Calculated properties

orthorhombic Ba6Mg5Zn (space group Cmmm, #65)
functional: r²SCAN
interband contribution to ε2 at 3 eV: 6.9
interband contribution to ε2 at 5 eV: 2.2

orthorhombic FeAl6 (space group Cmcm, #63)
functional: r²SCAN
interband contribution to ε2 at 3 eV: 36
interband contribution to ε2 at 5 eV: 7.2

Gd2YN3 (space group P-3m1)
functional: r²SCAN
interband contribution to ε2 at 3 eV: 4.9
interband contribution to ε2 at 5 eV: 4.6

tetragonal Ca2Ag3Ga4Sn (space group P-4m2, #115)
functional: r²SCAN
interband contribution to ε2 at 0.5 eV: 77
interband contribution to ε2 at 0.75 eV: 53
interband contribution to ε2 at 1 eV: 24
interband contribution to ε2 at 1.25 eV: 14
interband contribution to ε2 at 1.5 eV: 12
interband contribution to ε2 at 2 eV: 16

tetragonal Pd6SnBi2 (space group I4mm, #107)
functional: r²SCAN
interband contribution to ε2 at 0.5 eV: 92
interband contribution to ε2 at 0.75 eV: 64
interband contribution to ε2 at 1 eV: 49
interband contribution to ε2 at 1.25 eV: 49
interband contribution to ε2 at 1.5 eV: 36
interband contribution to ε2 at 2 eV: 21

orthorhombic TmAl (space group Pbcm, #57)
functional: r²SCAN
interband contribution to ε2 at 0.5 eV: 69
interband contribution to ε2 at 0.75 eV: 48
interband contribution to ε2 at 1 eV: 42
interband contribution to ε2 at 1.25 eV: 32
interband contribution to ε2 at 1.5 eV: 30
interband contribution to ε2 at 2 eV: 20

monoclinic Pd8Ge2Bi (space group C2/m, #12)
functional: r²SCAN
interband contribution to ε2 at 0.5 eV: 74
interband contribution to ε2 at 0.75 eV: 40
interband contribution to ε2 at 1 eV: 30
interband contribution to ε2 at 1.25 eV: 23
interband contribution to ε2 at 1.5 eV: 22
interband contribution to ε2 at 2 eV: 17

monoclinic Sc6BS5 (space group C2/m, #12)
functional: r²SCAN
interband contribution to ε2 at 3 eV: 4.3
interband contribution to ε2 at 5 eV: 7.3

Rh3PdZn4 (space group P4/mmm)
functional: r²SCAN
interband contribution to ε2 at 3 eV: 11
interband contribution to ε2 at 5 eV: 5.2

orthorhombic Mg3CuGa2 (space group Ibam, #72)
functional: r²SCAN
interband contribution to ε2 at 0.5 eV: 75
interband contribution to ε2 at 0.75 eV: 42
interband contribution to ε2 at 1 eV: 29
interband contribution to ε2 at 1.25 eV: 20
interband contribution to ε2 at 1.5 eV: 27
interband contribution to ε2 at 2 eV: 34

hexagonal ScZr2B6 (space group P6/mmm, #191)
functional: r²SCAN
interband contribution to ε2 at 0.5 eV: 6.3
interband contribution to ε2 at 0.75 eV: 8.4
interband contribution to ε2 at 1 eV: 7.0
interband contribution to ε2 at 1.25 eV: 8.9
interband contribution to ε2 at 1.5 eV: 12
interband contribution to ε2 at 2 eV: 15

YTa4C4 (space group I4/m)
functional: r²SCAN
interband contribution to ε2 at 0.5 eV: 34
interband contribution to ε2 at 0.75 eV: 35
interband contribution to ε2 at 1 eV: 34
interband contribution to ε2 at 1.25 eV: 29
interband contribution to ε2 at 1.5 eV: 28
interband contribution to ε2 at 2 eV: 18

rhombohedral SrAg9Bi2 (space group R-3m, #166)
functional: r²SCAN
interband contribution to ε2 at 0.5 eV: 77
interband contribution to ε2 at 0.75 eV: 48
interband contribution to ε2 at 1 eV: 36
interband contribution to ε2 at 1.25 eV: 37
interband contribution to ε2 at 1.5 eV: 32
interband contribution to ε2 at 2 eV: 15

tetragonal SrCa3Zn2 (space group P4mm, #99)
functional: r²SCAN
interband contribution to ε2 at 3 eV: 3.0
interband contribution to ε2 at 5 eV: 3.5

SrAgZn3 (space group Cmcm)
functional: r²SCAN
interband contribution to ε2 at 0.5 eV: 113
interband contribution to ε2 at 0.75 eV: 66
interband contribution to ε2 at 1 eV: 42
interband contribution to ε2 at 1.25 eV: 31
interband contribution to ε2 at 1.5 eV: 24
interband contribution to ε2 at 2 eV: 11

tetragonal Pd2Pt9Sb (space group P4/mmm, #123)
functional: r²SCAN
interband contribution to ε2 at 3 eV: 13
interband contribution to ε2 at 5 eV: 5.6

tetragonal NdCoGe (space group P4/nmm, #129)
functional: r²SCAN
interband contribution to ε2 at 3 eV: 11
interband contribution to ε2 at 5 eV: 11

tetragonal CrSnSeF2 (space group P4/mmm, #123)
functional: r²SCAN
interband contribution to ε2 at 3 eV: 6.5
interband contribution to ε2 at 5 eV: 2.7

tetragonal BaCuS2 (space group P4/nmm, #129)
functional: r²SCAN
interband contribution to ε2 at 3 eV: 1.6
interband contribution to ε2 at 5 eV: 8.4

tetragonal La5Cu4GaAl15 (space group I4mm, #107)
functional: r²SCAN
interband contribution to ε2 at 3 eV: 18
interband contribution to ε2 at 5 eV: 8.5

orthorhombic NiRuGaAl (space group Pmmm, #47)
functional: r²SCAN
interband contribution to ε2 at 3 eV: 11
interband contribution to ε2 at 5 eV: 6.0

tetragonal SmRh2B2C (space group I4/mmm, #139)
functional: r²SCAN
interband contribution to ε2 at 3 eV: 15
interband contribution to ε2 at 5 eV: 7.2

tetragonal Ca4PtBiO (space group I4mm, #107)
functional: r2SCAN+rVV10
interband contribution to ε2 at 3 eV: 13
interband contribution to ε2 at 5 eV: 6.5

tetragonal VRhZn (space group P4/nmm, #129)
functional: r²SCAN
interband contribution to ε2 at 3 eV: 26
interband contribution to ε2 at 5 eV: 10

monoclinic Sr3Pd2Zn4 (space group C2/m, #12)
functional: r²SCAN
interband contribution to ε2 at 0.5 eV: 73
interband contribution to ε2 at 0.75 eV: 28
interband contribution to ε2 at 1 eV: 18
interband contribution to ε2 at 1.25 eV: 16
interband contribution to ε2 at 1.5 eV: 14
interband contribution to ε2 at 2 eV: 9.0

cubic Y4Ga12Sn (space group Im-3m, #229)
functional: r²SCAN
interband contribution to ε2 at 3 eV: 16
interband contribution to ε2 at 5 eV: 6.9

tetragonal Rh3CuZn4 (space group I4/mmm, #139)
functional: r²SCAN
interband contribution to ε2 at 3 eV: 10
interband contribution to ε2 at 5 eV: 6.6

rhombohedral K4Au7Ge2 (space group R-3m, #166)
functional: r²SCAN
interband contribution to ε2 at 3 eV: 9.6
interband contribution to ε2 at 5 eV: 3.4

tetragonal La2ScIr4Sb3 (space group P-4m2, #115)
functional: r²SCAN
interband contribution to ε2 at 0.5 eV: 40
interband contribution to ε2 at 0.75 eV: 30
interband contribution to ε2 at 1 eV: 19
interband contribution to ε2 at 1.25 eV: 13
interband contribution to ε2 at 1.5 eV: 15
interband contribution to ε2 at 2 eV: 13

cubic V6PdPt (space group Pm-3, #200)
functional: r²SCAN
interband contribution to ε2 at 0.5 eV: 123
interband contribution to ε2 at 0.75 eV: 72
interband contribution to ε2 at 1 eV: 56
interband contribution to ε2 at 1.25 eV: 53
interband contribution to ε2 at 1.5 eV: 53
interband contribution to ε2 at 2 eV: 36

tetragonal Hf2GaBi3 (space group P-4m2, #115)
functional: r²SCAN
interband contribution to ε2 at 3 eV: 22
interband contribution to ε2 at 5 eV: 11

monoclinic Ca4Pd2Au5 (space group P2/m, #10)
functional: r²SCAN
interband contribution to ε2 at 0.5 eV: 50
interband contribution to ε2 at 0.75 eV: 37
interband contribution to ε2 at 1 eV: 17
interband contribution to ε2 at 1.25 eV: 15
interband contribution to ε2 at 1.5 eV: 14
interband contribution to ε2 at 2 eV: 10